Computed values

r2SCAN+rVV10 predicts that K4CdBi2 in C2221 has a cell volume V of 1165 Å³ and a number of formula units Z of 4.